Calculated properties

r2SCAN+rVV10 predicts that C10H6F4I2N2S (P-1) has a principal component of the electric field gradient at the sulfur site of 21.9 ×10²¹ V/m², a quadrupole asymmetry parameter for sulfur of 0.36, a magnitude of e²qQ/h at the S site of 36.7 MHz and a position of the highest-frequency peak in the sulfur NQR spectrum of 18.8 MHz.